Compound, Symmetry, Method, Result
Mn₃Cu₃HgAl₅, P4mm, GGA-PBEsol, cell volume V (12 atoms) 159.6 Å³
B2 potassium iodide, -, DFT-LDA, unit cell volume 70.93 Å³; number of formula units Z 1
BiPF10, P-1, PBE+D3(BJ), cell volume V 178.6 Å³; number of formula units Z 1; volume per atom 14.89 Å³
NpAu₂Sn, Fm3̄m, r²SCAN, unit cell volume 354.6 Å³; number of atoms in the cell 16
Hg2SSe, R-3m, DFT-LDA, volume of the unit cell (hexagonal axes) 252.6 Å³; number of formula units Z 3; volume per atom 21.05 Å³
Co₃NiSi₄, P2₁, GFN1-xTB (tight binding), cell volume 187.9 Å³; number of formula units Z 2; volume per atom 11.74 Å³
zinc aluminum telluride (ZnAl₂Te₄), P4/nbm, optPBE-vdW, conventional cell volume 433.0 Å³; number of atoms in the cell 14
CsRbK₂S₂, P4mm, PET-MAD-S 1.6 (machine-learned potential), unit-cell volume 208.9 Å³; number of formula units Z 1